DFT results

At the HSE06 + SOC level, Ag2BaSiSeS3 [P1] shows a undoped Seebeck coefficient (900 K) of -234 μV/K.
At the r2SCAN + SOC level, defect chalcopyrite Ga2HgSe4 shows a undoped Seebeck coefficient (900 K) of -567 μV/K.
At the r2SCAN + SOC level, barium bismuth oxide (BaBi2O6) [Fddd] shows a undoped Seebeck coefficient (900 K) of -835 μV/K.
According to r2SCAN + SOC, barium calcium gallium arsenide (Ba2CaGa2As4) [C2/m] (remark: The undoped crystal's own electrons and holes change the coefficient by 10 μV/K or more up to 10¹⁸ per cm³ at 300 K, up to 10²⁰ at 600 K and up to 10²⁰ at 900 K, and the second set's often at heavier doping and lower temperature too. Those values, of which some even have their sign reversed, hang on the gap, and on giving electrons and holes the same relaxation time. r2SCAN usually makes a gap too narrow. HSE06 gives these bands a gap of 0.52 eV) has a undoped Seebeck coefficient (third, 300 K) of -76 μV/K, a undoped Seebeck coefficient (third, 600 K) of -72 μV/K and a undoped Seebeck coefficient (third, 900 K) of -45 μV/K.
According to r2SCAN + SOC, yttrium scandium nitride (YScN2) [P4/mmm] (remark: The undoped crystal's own electrons and holes change the coefficient by 10 μV/K or more up to 10¹⁹ per cm³ at 600 K and up to 10¹⁹ at 900 K, and the second set's often at heavier doping and lower temperature too. Those values, of which some even have their sign reversed, hang on the gap, and on giving electrons and holes the same relaxation time. r2SCAN usually makes a gap too narrow. HSE06 gives these bands a gap of 0.97 eV) has a undoped Seebeck coefficient (a, 300 K) of -326 μV/K, a undoped Seebeck coefficient (a, 600 K) of -172 μV/K, a undoped Seebeck coefficient (a, 900 K) of -118 μV/K, a undoped Seebeck coefficient (c, 300 K) of -262 μV/K, a undoped Seebeck coefficient (c, 600 K) of -156 μV/K and a undoped Seebeck coefficient (c, 900 K) of -109 μV/K.
According to r2SCAN + SOC, RbZn4P3 [P4/mmm] (remark: The undoped crystal's own electrons and holes change the coefficient by 10 μV/K or more up to 10¹⁹ per cm³ at 600 K and up to 10²⁰ at 900 K, and the second set's often at heavier doping and lower temperature too. Those values, of which some even have their sign reversed, hang on the gap, and on giving electrons and holes the same relaxation time. r2SCAN usually makes a gap too narrow. HSE06 gives these bands a gap of 0.96 eV) has a undoped Seebeck coefficient (300 K) of -377 μV/K, a undoped Seebeck coefficient (600 K) of -198 μV/K and a undoped Seebeck coefficient (900 K) of -128 μV/K.
At the HSE06 + SOC level, thallium bismuth sulfide (TlBiS2) [R-3m] shows a undoped Seebeck coefficient (300 K) of -46 μV/K, a undoped Seebeck coefficient (600 K) of -40 μV/K and a undoped Seebeck coefficient (900 K) of -39 μV/K.
At the HSE06 + SOC level, calcium copper phosphide (CaCuP) [P6_3/mmc] shows a undoped Seebeck coefficient (300 K) of 348 μV/K, a undoped Seebeck coefficient (600 K) of 177 μV/K and a undoped Seebeck coefficient (900 K) of 123 μV/K.
At the r2SCAN + SOC level, Ca4Hf4O11 [Pm] (remark: The undoped crystal's own electrons and holes change the coefficient by 10 μV/K or more up to 10¹⁸ per cm³ at 900 K, and the second set's often at heavier doping and lower temperature too. Those values hang on the gap, and on giving electrons and holes the same relaxation time. r2SCAN usually makes a gap too narrow. HSE06 gives these bands a gap of 1.52 eV) shows a undoped Seebeck coefficient (best conducting, 600 K) of -302 μV/K, a undoped Seebeck coefficient (best conducting, 900 K) of -237 μV/K, a undoped Seebeck coefficient (second, 600 K) of 517 μV/K, a undoped Seebeck coefficient (second, 900 K) of 410 μV/K, a undoped Seebeck coefficient (third, 600 K) of 304 μV/K and a undoped Seebeck coefficient (third, 900 K) of 157 μV/K.
At the HSE06 + SOC level, ordered W0.5Mo0.5Te2 [Cmm2] shows a undoped Seebeck coefficient (a, 600 K) of 15 μV/K, a undoped Seebeck coefficient (a, 900 K) of -21 μV/K, a undoped Seebeck coefficient (b, 600 K) of -960 μV/K, a undoped Seebeck coefficient (b, 900 K) of -647 μV/K, a undoped Seebeck coefficient (c, 600 K) of 31 μV/K and a undoped Seebeck coefficient (c, 900 K) of -1 μV/K.
At the HSE06 + SOC level, Ba2MgBi2 [Ibam] shows a undoped Seebeck coefficient (c, 300 K) of 46 μV/K, a undoped Seebeck coefficient (c, 600 K) of 79 μV/K and a undoped Seebeck coefficient (c, 900 K) of 108 μV/K.
According to r2SCAN + SOC, Th2B2C3 [Pnnm] (remark: The undoped crystal's own electrons and holes change the coefficient by 10 μV/K or more up to 10²¹ per cm³ at 300 K, up to 10²¹ at 600 K and up to 10²¹ at 900 K, and the second set's often at heavier doping and lower temperature too. Those values, of which some even have their sign reversed, hang on the overlap, and on giving electrons and holes the same relaxation time. r2SCAN can close a real gap. HSE06 gives these bands no gap) has a undoped Seebeck coefficient (a, 300 K) of -18 μV/K, a undoped Seebeck coefficient (a, 600 K) of -29 μV/K, a undoped Seebeck coefficient (a, 900 K) of -34 μV/K, a undoped Seebeck coefficient (b, 300 K) of -13 μV/K, a undoped Seebeck coefficient (b, 600 K) of -13 μV/K and a undoped Seebeck coefficient (b, 900 K) of -3 μV/K.
At the r2SCAN + SOC level, Ba2GeTe2Se2 [P21/m] (remark: The undoped crystal's own electrons and holes change the coefficient by 10 μV/K or more up to 10¹⁸ per cm³ at 900 K, and the second set's often at heavier doping and lower temperature too. Those values hang on the gap, and on giving electrons and holes the same relaxation time. r2SCAN usually makes a gap too narrow. HSE06 gives these bands a gap of 1.42 eV) shows a undoped Seebeck coefficient (600 K) of -23 μV/K and a undoped Seebeck coefficient (900 K) of -66 μV/K.
At the r2SCAN + SOC level, cubic BaSnO3 [Pm-3m] shows a undoped Seebeck coefficient (900 K) of -685 μV/K.
At the HSE06 level, DyCuSn [P63mc] shows a undoped Seebeck coefficient (a, 300 K) of -10 μV/K, a undoped Seebeck coefficient (a, 600 K) of -19 μV/K, a undoped Seebeck coefficient (a, 900 K) of -25 μV/K, a undoped Seebeck coefficient (c, 300 K) of -10 μV/K, a undoped Seebeck coefficient (c, 600 K) of -20 μV/K and a undoped Seebeck coefficient (c, 900 K) of -26 μV/K.
According to r2SCAN + SOC, zinc gallium selenide (ZnGa2Se4) [P-42m] has a undoped Seebeck coefficient (a, 900 K) of -555 μV/K and a undoped Seebeck coefficient (c, 900 K) of -664 μV/K.
At the HSE06 + SOC level, scandium aluminum carbide (ScAl3C3) [P6_3/mmc] shows a undoped Seebeck coefficient (a, 600 K) of -509 μV/K, a undoped Seebeck coefficient (a, 900 K) of -381 μV/K, a undoped Seebeck coefficient (c, 600 K) of 477 μV/K and a undoped Seebeck coefficient (c, 900 K) of 337 μV/K.
According to HSE06 + SOC, calcium bismuth oxide (CaBi2O6) [P4_2/mnm] has a undoped Seebeck coefficient (600 K) of -698 μV/K and a undoped Seebeck coefficient (900 K) of -492 μV/K.
According to r2SCAN + SOC, kesterite Ag2ZnGeS4 [I-4] has a undoped Seebeck coefficient (900 K) of -615 μV/K.
According to r2SCAN + SOC, cadmium oxide (CdO) [Pm-3m] (remark: The undoped crystal's own electrons and holes change the coefficient by 10 μV/K or more up to 10²¹ per cm³ at 300 K, up to 10²¹ at 600 K and up to 10²¹ at 900 K, and the second set's often at heavier doping and lower temperature too. Those values hang on the overlap, and on giving electrons and holes the same relaxation time. r2SCAN can close a real gap. HSE06 gives these bands no gap) has a undoped Seebeck coefficient (300 K) of 13 μV/K, a undoped Seebeck coefficient (600 K) of 11 μV/K and a undoped Seebeck coefficient (900 K) of 6 μV/K.
According to r2SCAN + SOC, CaAuBi [F-43m] (remark: The undoped crystal's own electrons and holes change the coefficient by 10 μV/K or more up to 10²⁰ per cm³ at 300 K, up to 10²⁰ at 600 K and up to 10²⁰ at 900 K, and the second set's often at heavier doping and lower temperature too. Those values, of which some even have their sign reversed, hang on the overlap, and on giving electrons and holes the same relaxation time. r2SCAN can close a real gap. HSE06 gives these bands no gap) has a undoped Seebeck coefficient (300 K) of -33 μV/K, a undoped Seebeck coefficient (600 K) of -56 μV/K and a undoped Seebeck coefficient (900 K) of -68 μV/K.
According to r2SCAN + SOC, NbSe2Br2 [P-1] (remark: The undoped crystal's own electrons and holes change the coefficient by 10 μV/K or more up to 10¹⁸ per cm³ at 900 K, and the second set's often at heavier doping and lower temperature too. Those values hang on the gap, and on giving electrons and holes the same relaxation time. r2SCAN usually makes a gap too narrow. HSE06 gives these bands a gap of 1.84 eV) has a undoped Seebeck coefficient (600 K) of -300 μV/K and a undoped Seebeck coefficient (900 K) of -246 μV/K.
At the r2SCAN + SOC level, bismuth indium selenide (BiInSe2) [R3m] (remark: The undoped crystal's own electrons and holes change the coefficient by 10 μV/K or more up to 10¹⁸ per cm³ at 300 K, up to 10¹⁹ at 600 K and up to 10²⁰ at 900 K, and the second set's often at heavier doping and lower temperature too. Those values hang on the gap, and on giving electrons and holes the same relaxation time. r2SCAN usually makes a gap too narrow. HSE06 gives these bands a gap of 0.20 eV) shows a undoped Seebeck coefficient (a, 300 K) of -26 μV/K, a undoped Seebeck coefficient (a, 600 K) of -9 μV/K, a undoped Seebeck coefficient (a, 900 K) of 7 μV/K, a undoped Seebeck coefficient (c, 300 K) of 122 μV/K, a undoped Seebeck coefficient (c, 600 K) of 127 μV/K and a undoped Seebeck coefficient (c, 900 K) of 86 μV/K.
According to r2SCAN + SOC, Ag2SrGeS4 [I222] (remark: The undoped crystal's own electrons and holes change the coefficient by 10 μV/K or more up to 10¹⁸ per cm³ at 900 K, and the second set's often at heavier doping and lower temperature too. Those values hang on the gap, and on giving electrons and holes the same relaxation time. r2SCAN usually makes a gap too narrow. HSE06 gives these bands a gap of 1.41 eV) has a undoped Seebeck coefficient (a, 600 K) of -203 μV/K, a undoped Seebeck coefficient (a, 900 K) of -121 μV/K, a undoped Seebeck coefficient (b, 600 K) of -102 μV/K, a undoped Seebeck coefficient (b, 900 K) of -41 μV/K, a undoped Seebeck coefficient (c, 600 K) of -282 μV/K and a undoped Seebeck coefficient (c, 900 K) of -214 μV/K.